## PdTa [P4/nmm]
MS-PBEl results
conventional cell volume (Z = 2): 64.96 Å³
volume per atom: 16.24 Å³

## HgBaS2 [Pmc21]
r2SCAN results
conventional cell volume (Z = 4): 455.2 Å³
volume per atom: 28.45 Å³

## Hf2BiKO6 [Fm-3m]
LDA results
conventional cell volume (40 atoms): 532.9 Å³

## RuCuGa [P4/nmm]
PBEsol results
conventional cell volume: 77.62 Å³
number of atoms in the cell: 6

## Hg2ZnO3 [Cmc21]
r2SCAN results
conventional cell volume (24 atoms): 368.9 Å³

## Al3PtMg3Ge2 [P-62m]
HISS results
conventional cell volume: 156.6 Å³
number of formula units Z: 1
volume per atom: 17.40 Å³

## MgHg2CdSSe3 [Pm]
r2SCAN results
conventional cell volume: 220.7 Å³
number of formula units Z: 1
volume per atom: 27.59 Å³

## CaIn2O4 [Fd-3m]
PBEsol results
conventional cell volume: 795.8 Å³
number of atoms in the cell: 56

## Nd4Bi3 [I-43d]
r2SCAN results
conventional cell volume (28 atoms): 910.8 Å³

## SnHfMg14 [Amm2]
MACE-MPA-0 (machine-learned potential) results
conventional cell volume: 720.0 Å³
number of formula units Z: 2

## PbTlCs [I-42m]
r2SCAN results
conventional cell volume: 1033 Å³
number of formula units Z: 8
volume per atom: 43.04 Å³

## SnSi3O8 [C2]
LDA results
conventional cell volume: 344.6 Å³
number of formula units Z: 2